r2SCAN gives GaScO3 (P6_3/mmc) a ΔE_hull of 14 meV per atom, an energy of cohesion of 6.04 eV per atom and a volumetric mass density of 4.91 g/cm³.

r2SCAN+rVV10 gives InTlLi2Cl6 (R-3) a ΔE_hull of 20 meV per atom, an energy of cohesion of 3.28 eV per atom, a volumetric mass density of 3.43 g/cm³ and a formation energy per atom including spin-orbit coupling of -1.653 eV per atom.

r2SCAN+U predicts that Na2Mn2FeP3O12 (C2) has a ΔE_hull of 4 meV per atom and a volumetric mass density of 3.67 g/cm³.

r2SCAN+rVV10 predicts that C19H16FN3O (P-1) has a ΔE_hull of 255 meV per atom, an energy of cohesion of 5.13 eV per atom and a volumetric mass density of 1.44 g/cm³.

r2SCAN+U gives FeLi3K2O4 (P2_1/c) a ΔE_hull of 0.0 meV per atom and a volumetric mass density of 2.93 g/cm³.

r2SCAN+rVV10 gives UBa2KSe5 (Immm) a ΔE_hull of 61 meV per atom, an energy of cohesion of 4.59 eV per atom, a volumetric mass density of 4.92 g/cm³ and a formation energy per atom including spin-orbit coupling of -1.832 eV per atom.

r2SCAN+rVV10 gives C6H8N2O2 (P-1) a ΔE_hull of 115 meV per atom, an energy of cohesion of 4.83 eV per atom and a volumetric mass density of 1.56 g/cm³.

r2SCAN predicts that YKHP3O10 (P-1) has a ΔE_hull of 0.0 meV per atom, an energy of cohesion of 5.49 eV per atom and a volumetric mass density of 3.08 g/cm³.

r2SCAN+U gives CoTlFr2F6 (Immm) a ΔE_hull of 17 meV per atom, a volumetric mass density of 6.91 g/cm³ and a formation energy per atom including spin-orbit coupling of -2.484 eV per atom.

r2SCAN+rVV10 gives C12H12Cl4N2Pt (P-1) a ΔE_hull of 188 meV per atom, an energy of cohesion of 4.76 eV per atom, a volumetric mass density of 2.47 g/cm³ and a formation energy per atom including spin-orbit coupling of -0.196 eV per atom.

r2SCAN predicts that CuLuSrSe2S (Cmcm) has a ΔE_hull of 0.0 meV per atom, an energy of cohesion of 4.82 eV per atom and a volumetric mass density of 6.33 g/cm³.

r2SCAN gives MnSr2Ge2OS6 (P-42_1m) a ΔE_hull of 0.0 meV per atom, an energy of cohesion of 4.40 eV per atom and a volumetric mass density of 3.43 g/cm³. Experiment gives MnSr2Ge2OS6 (P-421m) a density of 3.45 g/cm³ (tetragonal, X-ray density).

r2SCAN+rVV10 predicts that C11H6AgNO4 (P-1) has a ΔE_hull of 232 meV per atom, an energy of cohesion of 5.44 eV per atom and a volumetric mass density of 2.38 g/cm³.

r2SCAN gives ilmenite-type lithium niobate a ΔE_hull of 31 meV per atom, an energy of cohesion of 6.07 eV per atom and a volumetric mass density of 4.41 g/cm³. In the lab, LiNbO3 (R3c) shows a density of 4.64 g/cm³ (298 K).

r2SCAN+U gives Na2CuF4 (P21/c) a ΔE_hull of 0.0 meV per atom and a volumetric mass density of 3.68 g/cm³.

r2SCAN+rVV10 predicts that InMgF3 (C2/m) has a ΔE_hull of 94 meV per atom, an energy of cohesion of 4.41 eV per atom and a volumetric mass density of 4.12 g/cm³.

r2SCAN+rVV10 predicts that C32H30N6O6V2 (P-1) has a ΔE_hull of 196 meV per atom, an energy of cohesion of 5.16 eV per atom and a volumetric mass density of 1.62 g/cm³.

r2SCAN+U gives PuKCsF6 (P-31c) a ΔE_hull of 69 meV per atom and a volumetric mass density of 4.00 g/cm³.

r2SCAN+rVV10 gives Cs2SbCl4F2 (P-1) a ΔE_hull of 81 meV per atom, an energy of cohesion of 3.30 eV per atom, a volumetric mass density of 3.81 g/cm³ and a formation energy per atom including spin-orbit coupling of -2.028 eV per atom.

r2SCAN+rVV10 predicts that CaBaRb2Br6 (P2_1/c) has a ΔE_hull of 43 meV per atom, an energy of cohesion of 3.73 eV per atom and a volumetric mass density of 3.65 g/cm³.

r2SCAN+rVV10 gives EuPb2I6 (R-3m) a ΔE_hull of 4 meV per atom, an energy of cohesion of 3.03 eV per atom, a volumetric mass density of 5.73 g/cm³ and a formation energy per atom including spin-orbit coupling of -1.038 eV per atom.

r2SCAN predicts that KRhSe2O8 (R-3) has a ΔE_hull of 10 meV per atom, an energy of cohesion of 3.80 eV per atom and a volumetric mass density of 4.13 g/cm³.

r2SCAN gives GaSnO4B (Pnma) a ΔE_hull of 0.0 meV per atom, an energy of cohesion of 5.47 eV per atom, a volumetric mass density of 5.17 g/cm³ and a formation energy per atom including spin-orbit coupling of -2.088 eV per atom.

r2SCAN+U gives SrCoSbO5 (C2/c) a ΔE_hull of 57 meV per atom, a volumetric mass density of 5.39 g/cm³ and a formation energy per atom including spin-orbit coupling of -1.989 eV per atom.

r2SCAN+rVV10 gives Ba6Sb3P (P2_1/c) a ΔE_hull of 57 meV per atom, an energy of cohesion of 3.76 eV per atom, a volumetric mass density of 4.51 g/cm³ and a formation energy per atom including spin-orbit coupling of -1.235 eV per atom.

r2SCAN+rVV10 gives Dy4Te3S4 (C2/m) (remark: 4f levels left out) a ΔE_hull of 0.0 meV per atom, a volumetric mass density of 6.43 g/cm³ and a formation energy per atom including spin-orbit coupling of -1.989 eV per atom.

r2SCAN+rVV10 predicts that AgTlK2Cl6 (P2_1/c) has a ΔE_hull of 0.0 meV per atom, an energy of cohesion of 3.01 eV per atom, a volumetric mass density of 3.78 g/cm³ and a formation energy per atom including spin-orbit coupling of -1.472 eV per atom.

r2SCAN+U predicts that cubic perovskite strontium manganite has a ΔE_hull of 40 meV per atom and a volumetric mass density of 5.78 g/cm³.

r2SCAN+rVV10 gives YAgBr4 (C2/m) a ΔE_hull of 24 meV per atom, an energy of cohesion of 3.78 eV per atom and a volumetric mass density of 4.73 g/cm³.

r2SCAN+rVV10 predicts that Cs2MgGeTe4 (I-42m) has a ΔE_hull of 4 meV per atom, an energy of cohesion of 3.06 eV per atom, a volumetric mass density of 4.82 g/cm³ and a formation energy per atom including spin-orbit coupling of -0.877 eV per atom.

r2SCAN+rVV10 predicts that C8H20ClLiO8 (C2/c) has a ΔE_hull of 428 meV per atom, an energy of cohesion of 3.93 eV per atom and a volumetric mass density of 1.49 g/cm³.

r2SCAN predicts that lead tetragermanate (PbGe4O9) (C2) has a ΔE_hull of 19 meV per atom, an energy of cohesion of 4.87 eV per atom, a volumetric mass density of 5.97 g/cm³ and a formation energy per atom including spin-orbit coupling of -1.712 eV per atom. Experimentally, PbGe4O9 (otjisumeite) has a density of 5.77 g/cm³ (single crystal, calculated from X-ray cell).